According to DFT (r2SCAN), La₂PtAu (P2₁/m) has an elastic constant C46 of -0.6 GPa.

According to PET-MAD-S 1.6 (machine-learned potential), Nb₂Pd (Fmmm) (+1% biaxial strain parallel to (100)) has a wavenumber of the lowest-lying optical phonon at the Brillouin zone centre (negative if imaginary) of 66.05 cm^-1.